Calculated properties

At the AM05 level, S (elemental sulfur) [Pm-3m] shows a unit cell volume (1 atom) of 16.38 Å³.
According to DFT-r2SCAN, WPd4Ag [Pmmm] has a unit cell volume of 91.50 Å³ and a number of atoms in the cell of 6.
According to DFT-PBEsol, CeCo9Si4 [I4/mcm] has a unit cell volume of 656.3 Å³ and a number of formula units Z of 4.
At the r2SCAN+rVV10 level, LiLa3I4 [P3m1] shows a unit cell volume of 499.0 Å³ and a number of formula units Z of 2.
According to PET-OMat-S+D3(BJ) (machine-learned potential), ZnSnN2 [F-43m] has a unit cell volume of 877.2 Å³ and a number of atoms in the cell of 64.
At the HSE06+D3 level, YHTeSe [Pm] shows a unit cell volume (Z = 2) of 220.9 Å³.
At the DFT-PBEsol level, ScLiO2 [P63/mmc] shows a unit cell volume (Z = 2) of 99.20 Å³ and a volume per atom of 12.40 Å³.
At the DFT (LDA) level, ordered SnPbSTe0.5Se0.5 [Pm] shows a unit cell volume (8 atoms) of 213.4 Å³.
According to DFT-HSE06, K2ZnS2 [Ibam] has a unit cell volume (20 atoms) of 531.4 Å³.
At the DFT-PBEsol level, rock-salt calcium monoselenide shows a unit cell volume (8 atoms) of 201.5 Å³.
At the r2SCAN+rVV10 level, NiMnSnSe3 [P21/m] shows a unit cell volume (Z = 2) of 262.2 Å³ and a volume per atom of 21.85 Å³.
At the r2SCAN+rVV10 level, KAs2Te [C2/m] shows a unit cell volume (Z = 8) of 1020 Å³.